Ag₃TaSe₂S₂ (Cmm2), holes in the valence band | HSE06 + SOC | thermoelectric power at 900 K and a carrier density of 1e+18 cm⁻³: 714 μV K⁻¹ | thermoelectric power at 900 K and a carrier density of 1e+19 cm⁻³: 517 μV K⁻¹ | thermoelectric power at 900 K and a carrier density of 1e+20 cm⁻³: 324 μV K⁻¹ | thermoelectric power at 900 K and a carrier density of 1e+21 cm⁻³: 147 μV K⁻¹
GeOSe (P2₁/c), n-type conduction | r2SCAN + SOC | thermoelectric power at 900 K and a carrier density of 1e+18 cm⁻³: -584 μV K⁻¹ | thermoelectric power at 900 K and a carrier density of 1e+19 cm⁻³: -387 μV K⁻¹ | thermoelectric power at 900 K and a carrier density of 1e+20 cm⁻³: -202 μV K⁻¹ | thermoelectric power at 900 K and a carrier density of 1e+21 cm⁻³: -73 μV K⁻¹
copper gallium selenide (CuGaSe₂) (P3m1), n-type conduction | r2SCAN + SOC (remark: The undoped crystal's own electrons and holes change the coefficient by 10 μV/K or more up to 10²⁰ per cm³ at 300 K, up to 10²⁰ at 600 K and up to 10²¹ at 900 K, and the second set's often at heavier doping and lower temperature too. Those values hang on the overlap, and on giving electrons and holes the same relaxation time. r2SCAN can close a real gap. HSE06 gives these bands no gap) | thermoelectric power at 900 K and a carrier density of 1e+18 cm⁻³: -29 μV K⁻¹ | thermoelectric power at 900 K and a carrier density of 1e+19 cm⁻³: -30 μV K⁻¹ | thermoelectric power at 900 K and a carrier density of 1e+20 cm⁻³: -40 μV K⁻¹ | thermoelectric power at 900 K and a carrier density of 1e+21 cm⁻³: -90 μV K⁻¹
Bi₃InTe₆ (R3m), n-type conduction | r2SCAN + SOC (remark: The undoped crystal's own electrons and holes change the coefficient by 10 μV/K or more up to 10¹⁹ per cm³ at 300 K, up to 10¹⁹ at 600 K and up to 10²⁰ at 900 K, and the second set's often at heavier doping and lower temperature too. Those values hang on the gap, and on giving electrons and holes the same relaxation time. r2SCAN usually makes a gap too narrow. HSE06 gives these bands a gap of 0.03 eV) | thermoelectric power at 900 K and a carrier density of 1e+19 cm⁻³: -99 μV K⁻¹ | thermoelectric power at 900 K and a carrier density of 1e+20 cm⁻³: -146 μV K⁻¹
CsCl-type thallous iodide (Pm-3m), holes in the valence band | HSE06 + SOC | thermoelectric power at 900 K and a carrier density of 1e+18 cm⁻³: 793 μV K⁻¹ | thermoelectric power at 900 K and a carrier density of 1e+19 cm⁻³: 598 μV K⁻¹ | thermoelectric power at 900 K and a carrier density of 1e+20 cm⁻³: 402 μV K⁻¹ | thermoelectric power at 900 K and a carrier density of 1e+21 cm⁻³: 211 μV K⁻¹
ScNbSi₂O₈ (I-4m2), holes in the valence band | r2SCAN + SOC | thermoelectric power at 900 K and a carrier density of 1e+18 cm⁻³: 804 μV K⁻¹ | thermoelectric power at 900 K and a carrier density of 1e+19 cm⁻³: 606 μV K⁻¹ | thermoelectric power at 900 K and a carrier density of 1e+20 cm⁻³: 409 μV K⁻¹ | thermoelectric power at 900 K and a carrier density of 1e+21 cm⁻³: 225 μV K⁻¹
ilmenite-type LiAsO3 (R-3), holes | r2SCAN + SOC | thermoelectric power at 900 K and a carrier density of 1e+18 cm⁻³: 911 μV K⁻¹ | thermoelectric power at 900 K and a carrier density of 1e+19 cm⁻³: 713 μV K⁻¹ | thermoelectric power at 900 K and a carrier density of 1e+20 cm⁻³: 515 μV K⁻¹ | thermoelectric power at 900 K and a carrier density of 1e+21 cm⁻³: 317 μV K⁻¹
Mo₂Sb₂O₁₁ (R-3m), holes in the valence band | r2SCAN + SOC | thermoelectric power at 900 K and a carrier density of 1e+18 cm⁻³: 846 μV K⁻¹ | thermoelectric power at 900 K and a carrier density of 1e+19 cm⁻³: 647 μV K⁻¹ | thermoelectric power at 900 K and a carrier density of 1e+20 cm⁻³: 449 μV K⁻¹ | thermoelectric power at 900 K and a carrier density of 1e+21 cm⁻³: 251 μV K⁻¹
hexagonal sodium antimonide, holes in the valence band | HSE06 + SOC | thermoelectric power at 900 K and a carrier density of 1e+18 cm⁻³: 500 μV K⁻¹ | thermoelectric power at 900 K and a carrier density of 1e+19 cm⁻³: 490 μV K⁻¹ | thermoelectric power at 900 K and a carrier density of 1e+20 cm⁻³: 303 μV K⁻¹ | thermoelectric power at 900 K and a carrier density of 1e+21 cm⁻³: 143 μV K⁻¹
WMo₂Se₆ (P3m1), n-type conduction | r2SCAN + SOC (remark: The undoped crystal's own electrons and holes change the coefficient by 10 μV/K or more up to 10¹⁸ per cm³ at 900 K, and the second set's often at heavier doping and lower temperature too. Those values hang on the gap, and on giving electrons and holes the same relaxation time. r2SCAN usually makes a gap too narrow. HSE06 gives these bands a gap of 1.30 eV) | thermoelectric power at 900 K and a carrier density of 1e+18 cm⁻³: -558 μV K⁻¹ | thermoelectric power at 900 K and a carrier density of 1e+19 cm⁻³: -548 μV K⁻¹ | thermoelectric power at 900 K and a carrier density of 1e+20 cm⁻³: -354 μV K⁻¹ | thermoelectric power at 900 K and a carrier density of 1e+21 cm⁻³: -166 μV K⁻¹
BaCaSiS4 (P21/m), electrons | r2SCAN + SOC | thermoelectric power at 900 K and a carrier density of 1e+18 cm⁻³: -619 μV K⁻¹ | thermoelectric power at 900 K and a carrier density of 1e+19 cm⁻³: -422 μV K⁻¹ | thermoelectric power at 900 K and a carrier density of 1e+20 cm⁻³: -230 μV K⁻¹ | thermoelectric power at 900 K and a carrier density of 1e+21 cm⁻³: -79 μV K⁻¹
ScGaS3 (Pnma), holes | r2SCAN + SOC | thermoelectric power at 900 K and a carrier density of 1e+18 cm⁻³: 759 μV K⁻¹ | thermoelectric power at 900 K and a carrier density of 1e+19 cm⁻³: 561 μV K⁻¹ | thermoelectric power at 900 K and a carrier density of 1e+20 cm⁻³: 364 μV K⁻¹ | thermoelectric power at 900 K and a carrier density of 1e+21 cm⁻³: 177 μV K⁻¹
molybdenum diphosphide (MoP₂) (Cmc2₁), holes in the valence band | HSE06 + SOC | thermoelectric power at 900 K and a carrier density of 1e+18 cm⁻³: -2 μV K⁻¹ | thermoelectric power at 900 K and a carrier density of 1e+19 cm⁻³: -2 μV K⁻¹ | thermoelectric power at 900 K and a carrier density of 1e+20 cm⁻³: 0 μV K⁻¹ | thermoelectric power at 900 K and a carrier density of 1e+21 cm⁻³: 15 μV K⁻¹
TlTmSe₂ (R-3m), holes in the valence band | HSE06 hybrid DFT | thermoelectric power at 900 K and a carrier density of 1e+18 cm⁻³: 483 μV K⁻¹ | thermoelectric power at 900 K and a carrier density of 1e+19 cm⁻³: 288 μV K⁻¹ | thermoelectric power at 900 K and a carrier density of 1e+20 cm⁻³: 122 μV K⁻¹
CaLa₂O₄ (Pnma), holes in the valence band | HSE06 + SOC | thermoelectric power at 900 K and a carrier density of 1e+18 cm⁻³: 756 μV K⁻¹ | thermoelectric power at 900 K and a carrier density of 1e+19 cm⁻³: 558 μV K⁻¹ | thermoelectric power at 900 K and a carrier density of 1e+20 cm⁻³: 361 μV K⁻¹ | thermoelectric power at 900 K and a carrier density of 1e+21 cm⁻³: 171 μV K⁻¹
Ca4GeN4 (P21/c), electrons | r2SCAN + SOC | thermoelectric power at 900 K and a carrier density of 1e+18 cm⁻³: -523 μV K⁻¹ | thermoelectric power at 900 K and a carrier density of 1e+19 cm⁻³: -327 μV K⁻¹ | thermoelectric power at 900 K and a carrier density of 1e+20 cm⁻³: -148 μV K⁻¹
BaS₃O₉ (P2₁), holes in the valence band | r2SCAN + SOC (remark: The holes are so heavy that they may hop rather than move in bands, which the calculation assumes) | thermoelectric power at 900 K and a carrier density of 1e+18 cm⁻³: 807 μV K⁻¹ | thermoelectric power at 900 K and a carrier density of 1e+19 cm⁻³: 608 μV K⁻¹ | thermoelectric power at 900 K and a carrier density of 1e+20 cm⁻³: 409 μV K⁻¹ | thermoelectric power at 900 K and a carrier density of 1e+21 cm⁻³: 205 μV K⁻¹
Hf2TiNi4Sb4 (I-42m), holes | HSE06 + SOC | thermoelectric power at 900 K and a carrier density of 1e+18 cm⁻³: 100 μV K⁻¹ | thermoelectric power at 900 K and a carrier density of 1e+19 cm⁻³: 427 μV K⁻¹ | thermoelectric power at 900 K and a carrier density of 1e+20 cm⁻³: 300 μV K⁻¹ | thermoelectric power at 900 K and a carrier density of 1e+21 cm⁻³: 142 μV K⁻¹
rhombohedral lanthanum gallate, n-type conduction | HSE06 + SOC | thermoelectric power at 900 K and a carrier density of 1e+18 cm⁻³: -543 μV K⁻¹ | thermoelectric power at 900 K and a carrier density of 1e+19 cm⁻³: -347 μV K⁻¹ | thermoelectric power at 900 K and a carrier density of 1e+20 cm⁻³: -167 μV K⁻¹
InO (I4/mmm), electrons | r2SCAN + SOC | thermoelectric power at 900 K and a carrier density of 1e+18 cm⁻³: -417 μV K⁻¹ | thermoelectric power at 900 K and a carrier density of 1e+19 cm⁻³: -228 μV K⁻¹ | thermoelectric power at 900 K and a carrier density of 1e+20 cm⁻³: -82 μV K⁻¹
RbSc(SeO₃)₂ (P6₃mc), holes in the valence band | r2SCAN + SOC | thermoelectric power at 900 K and a carrier density of 1e+18 cm⁻³: 789 μV K⁻¹ | thermoelectric power at 900 K and a carrier density of 1e+19 cm⁻³: 591 μV K⁻¹ | thermoelectric power at 900 K and a carrier density of 1e+20 cm⁻³: 392 μV K⁻¹ | thermoelectric power at 900 K and a carrier density of 1e+21 cm⁻³: 197 μV K⁻¹
ordered Cd₀.₂Zn₀.₈Se (I-4m2), n-type conduction | HSE06 + SOC | thermoelectric power at 900 K and a carrier density of 1e+18 cm⁻³: -381 μV K⁻¹ | thermoelectric power at 900 K and a carrier density of 1e+19 cm⁻³: -194 μV K⁻¹ | thermoelectric power at 900 K and a carrier density of 1e+20 cm⁻³: -62 μV K⁻¹
Hf₂ZrPt₄Sb₄ (I-42m), n-type conduction | r2SCAN + SOC (remark: The undoped crystal's own electrons and holes change the coefficient by 10 μV/K or more up to 10¹⁸ per cm³ at 900 K, and the second set's often at heavier doping and lower temperature too. Those values hang on the gap, and on giving electrons and holes the same relaxation time. HSE06 gives these bands a gap of 1.33 eV) | thermoelectric power at 900 K and a carrier density of 1e+18 cm⁻³: -687 μV K⁻¹ | thermoelectric power at 900 K and a carrier density of 1e+19 cm⁻³: -539 μV K⁻¹ | thermoelectric power at 900 K and a carrier density of 1e+20 cm⁻³: -346 μV K⁻¹ | thermoelectric power at 900 K and a carrier density of 1e+21 cm⁻³: -169 μV K⁻¹
monoammine yttrium borohydride (Y(NH₃)(BH₄)₃) (Cmc2₁), n-type conduction | HSE06 + SOC | thermoelectric power at 900 K and a carrier density of 1e+18 cm⁻³: -670 μV K⁻¹ | thermoelectric power at 900 K and a carrier density of 1e+19 cm⁻³: -472 μV K⁻¹ | thermoelectric power at 900 K and a carrier density of 1e+20 cm⁻³: -274 μV K⁻¹ | thermoelectric power at 900 K and a carrier density of 1e+21 cm⁻³: -86 μV K⁻¹
Li₇Sn₂ (Cmmm), n-type conduction | HSE06 + SOC | thermoelectric power at 900 K and a carrier density of 1e+18 cm⁻³: -12 μV K⁻¹ | thermoelectric power at 900 K and a carrier density of 1e+19 cm⁻³: -12 μV K⁻¹ | thermoelectric power at 900 K and a carrier density of 1e+20 cm⁻³: -12 μV K⁻¹ | thermoelectric power at 900 K and a carrier density of 1e+21 cm⁻³: -7 μV K⁻¹
TbMoO₄Cl (C2/m), holes in the valence band | r2SCAN + SOC | thermoelectric power at 900 K and a carrier density of 1e+18 cm⁻³: 765 μV K⁻¹ | thermoelectric power at 900 K and a carrier density of 1e+19 cm⁻³: 566 μV K⁻¹ | thermoelectric power at 900 K and a carrier density of 1e+20 cm⁻³: 367 μV K⁻¹ | thermoelectric power at 900 K and a carrier density of 1e+21 cm⁻³: 160 μV K⁻¹
La2O3 (R-3c), electrons | HSE06 + SOC | thermoelectric power at 900 K and a carrier density of 1e+18 cm⁻³: -603 μV K⁻¹ | thermoelectric power at 900 K and a carrier density of 1e+19 cm⁻³: -406 μV K⁻¹ | thermoelectric power at 900 K and a carrier density of 1e+20 cm⁻³: -227 μV K⁻¹ | thermoelectric power at 900 K and a carrier density of 1e+21 cm⁻³: -133 μV K⁻¹
La₄NiO₈ (Cmmm), holes in the valence band | r2SCAN+U + SOC (remark: The undoped crystal's own electrons and holes change the coefficient by 10 μV/K or more up to 10¹⁹ per cm³ at 900 K, and the second set's often at heavier doping and lower temperature too. Those values hang on the gap, and on giving electrons and holes the same relaxation time. HSE06 gives these bands a gap of 2.18 eV) | thermoelectric power at 900 K and a carrier density of 1e+18 cm⁻³: 254 μV K⁻¹ | thermoelectric power at 900 K and a carrier density of 1e+19 cm⁻³: 589 μV K⁻¹ | thermoelectric power at 900 K and a carrier density of 1e+20 cm⁻³: 424 μV K⁻¹ | thermoelectric power at 900 K and a carrier density of 1e+21 cm⁻³: 224 μV K⁻¹
PbZrS₃ (Pnma), n-type conduction | HSE06 + SOC | thermoelectric power at 900 K and a carrier density of 1e+18 cm⁻³: -724 μV K⁻¹ | thermoelectric power at 900 K and a carrier density of 1e+19 cm⁻³: -526 μV K⁻¹ | thermoelectric power at 900 K and a carrier density of 1e+20 cm⁻³: -328 μV K⁻¹ | thermoelectric power at 900 K and a carrier density of 1e+21 cm⁻³: -133 μV K⁻¹
LaNb7O12 (P21/c), holes | r2SCAN + SOC (remark: The undoped crystal's own electrons and holes change the coefficient by 10 μV/K or more up to 10¹⁹ per cm³ at 600 K and up to 10²⁰ at 900 K, and the second set's often at heavier doping and lower temperature too. Those values hang on the gap, and on giving electrons and holes the same relaxation time. r2SCAN usually makes a gap too narrow. In the DFT code and without spin-orbit coupling, HSE06 gives these bands a gap of 1.21 eV) | thermoelectric power at 900 K and a carrier density of 1e+18 cm⁻³: 21 μV K⁻¹ | thermoelectric power at 900 K and a carrier density of 1e+19 cm⁻³: 125 μV K⁻¹ | thermoelectric power at 900 K and a carrier density of 1e+20 cm⁻³: 289 μV K⁻¹ | thermoelectric power at 900 K and a carrier density of 1e+21 cm⁻³: 118 μV K⁻¹
Na3POS3 (Cmc21), holes | r2SCAN + SOC (remark: The holes are so heavy that they may hop rather than move in bands, which the calculation assumes) | thermoelectric power at 900 K and a carrier density of 1e+18 cm⁻³: 822 μV K⁻¹ | thermoelectric power at 900 K and a carrier density of 1e+19 cm⁻³: 624 μV K⁻¹ | thermoelectric power at 900 K and a carrier density of 1e+20 cm⁻³: 426 μV K⁻¹ | thermoelectric power at 900 K and a carrier density of 1e+21 cm⁻³: 227 μV K⁻¹
Ag₃Bi₃SnSe₈ (R-3m), n-type conduction | HSE06 + SOC | thermoelectric power at 900 K and a carrier density of 1e+18 cm⁻³: 54 μV K⁻¹ | thermoelectric power at 900 K and a carrier density of 1e+19 cm⁻³: -142 μV K⁻¹ | thermoelectric power at 900 K and a carrier density of 1e+20 cm⁻³: -236 μV K⁻¹ | thermoelectric power at 900 K and a carrier density of 1e+21 cm⁻³: -84 μV K⁻¹